{"formula": "rutile rhodium dioxide", "xc": "r2SCAN", "cell volume (6 atoms) [Å³]": 62.40, "volume per atom [Å³]": 10.40}
{"formula": "niobium ditelluride", "sg": "#160", "xc": "rVV10", "cell volume (hexagonal axes, 9 atoms) [Å³]": 251.8, "volume per atom [Å³]": 27.98}
{"formula": "ScHf2Ta4Nb8", "sg": "I4/mmm", "xc": "r2SCAN", "cell volume [Å³]": 571.2, "number of formula units Z": 2}
{"formula": "BaCoCuF6", "sg": "#5", "xc": "r2SCAN+U", "cell volume (Z = 2) [Å³]": 280.4}
{"formula": "Ga3InN4", "sg": "#6", "xc": "GFN1-xTB (tight binding)", "cell volume [Å³]": 111.2, "number of formula units Z": 1}
{"formula": "GaO6PmTe", "sg": "#163", "xc": "r2SCAN", "cell volume (18 atoms) [Å³]": 231.5}
{"formula": "Ga2Sc7Te2", "sg": "#44", "xc": "r2SCAN", "cell volume (Z = 2) [Å³]": 501.2}
{"formula": "C18CsGa9O6Ta6Ti24", "sg": "#189", "xc": "r2SCAN", "cell volume [Å³]": 852.5, "number of atoms in the cell": 64}
{"formula": "AlZn3", "sg": "#123", "xc": "r2SCAN", "cell volume (4 atoms) [Å³]": 59.32}
{"formula": "AuPt2Zn", "sg": "#119", "xc": "SG4", "cell volume [Å³]": 120.9, "number of formula units Z": 2}
{"formula": "ScCo3Si2", "sg": "P6/mmm", "xc": "PBE", "cell volume (6 atoms) [Å³]": 77.40}
{"formula": "Bi3Sb", "sg": "Pm", "xc": "LDA", "cell volume (Z = 1) [Å³]": 132.7}
{"formula": "HfMo3N4", "sg": "#187", "xc": "PET-MAD-S 1.6 (machine-learned potential)", "cell volume [Å³]": 82.72, "number of atoms in the cell": 8, "volume per atom [Å³]": 10.34}
{"formula": "AlCuMg", "sg": "#74", "xc": "PBEsol", "cell volume [Å³]": 185.9, "number of formula units Z": 4}
{"formula": "potassium monoxide", "sg": "#129", "xc": "r2SCAN", "cell volume (6 atoms) [Å³]": 124.7}
{"formula": "iron monoboride", "sg": "#62", "xc": "PBEsol", "cell volume (8 atoms) [Å³]": 61.87}
{"formula": "K3NaH4", "sg": "Pm-3m", "xc": "r2SCAN+D3(BJ)", "cell volume [Å³]": 159.6, "number of formula units Z": 1}
{"formula": "Nb4ZnC2S", "sg": "P-6m2", "xc": "SevenNet-0 (machine-learned potential)", "cell volume (8 atoms) [Å³]": 116.6}
{"formula": "F6MgRb3", "sg": "#87", "xc": "r2SCAN", "cell volume [Å³]": 369.2, "number of atoms in the cell": 20, "volume per atom [Å³]": 18.46}
{"formula": "C3NZr4", "sg": "#123", "xc": "r2SCAN", "cell volume (8 atoms) [Å³]": 102.6, "volume per atom [Å³]": 12.83}
{"formula": "beta-HgS", "sg": "F-43m", "xc": "r2SCAN+rVV10", "cell volume (Z = 4) [Å³]": 204.8, "volume per atom [Å³]": 25.60}
{"formula": "Cd2SiSeS3", "sg": "P1", "xc": "PET-OMAD-S (machine-learned potential)", "cell volume [Å³]": 162.1, "number of atoms in the cell": 7}
{"formula": "As2CaCu2Mg", "sg": "#129", "xc": "HSE06", "cell volume (12 atoms) [Å³]": 218.2}
{"formula": "hcp cadmium metal", "xc": "AM05", "cell volume (2 atoms) [Å³]": 42.24, "volume per atom [Å³]": 21.12}